First-principles data

formula  space group  theory  correlation component E_coh^corr of the cohesive energy [eV atom⁻¹]
ZnGe2MoO8  P2  derived from AFQMC on cohesion (with the RPA's size correction)  2.54